{"formula": "monoclinic Ca6S5", "sg": "C2/m, #12", "xc": "PET-MAD-S 1.6+D3(BJ) (machine-learned potential)", "volume of the conventional unit cell [Å³]": 538.0, "number of formula units Z": 2}
{"formula": "Ti3WC4", "sg": "R-3m", "xc": "DFT (r2SCAN)", "volume of the conventional unit cell (hexagonal axes) [Å³]": 244.1, "number of formula units Z": 3}
{"formula": "trigonal Al10NbW", "sg": "P312, #149", "xc": "DFT (r2SCAN)", "volume of the conventional unit cell (12 atoms) [Å³]": 186.5}
{"formula": "LiFeP2O7", "sg": "P-1", "xc": "DFT (r2SCAN)", "volume of the conventional unit cell (Z = 2) [Å³]": 251.7}
{"formula": "rhombohedral C5GePb4", "sg": "R3m, #160", "xc": "DFT-LDA", "volume of the conventional unit cell (hexagonal axes, 30 atoms) [Å³]": 470.7}
{"formula": "Cd3SSeTe", "sg": "Imm2", "xc": "PET-OMAD-S (machine-learned potential)", "volume of the conventional unit cell [Å³]": 346.1, "number of atoms in the cell": 12, "volume per atom [Å³]": 28.84}
{"formula": "VSi4C5", "sg": "I-4", "xc": "DFT (r2SCAN)", "volume of the conventional unit cell [Å³]": 214.2, "number of atoms in the cell": 20}
{"formula": "rhombohedral Mg3O5Zn2", "sg": "R-3m, #166", "xc": "rigid-ion Morse (force field)", "volume of the conventional unit cell (hexagonal axes) [Å³]": 280.0, "number of formula units Z": 3}
{"formula": "rhombohedral Ga2RuSr", "sg": "R-3m, #166", "xc": "DFT (r2SCAN)", "volume of the conventional unit cell (hexagonal axes, Z = 3) [Å³]": 263.2, "volume per atom [Å³]": 21.93}
{"formula": "ZrTi2Ni3PdAs4", "sg": "Pm", "xc": "DFT (r2SCAN)", "volume of the conventional unit cell [Å³]": 171.9, "number of formula units Z": 1, "volume per atom [Å³]": 15.63}
{"formula": "monoclinic AuFH2Rb4", "sg": "P2/m, #10", "xc": "r²SCAN+rVV10", "volume of the conventional unit cell [Å³]": 228.6, "number of atoms in the cell": 8, "volume per atom [Å³]": 28.58}
{"formula": "orthorhombic GeK2Na2Se4", "sg": "Fddd, #70", "xc": "DFT (PBE)", "volume of the conventional unit cell [Å³]": 2280, "number of atoms in the cell": 72, "volume per atom [Å³]": 31.67}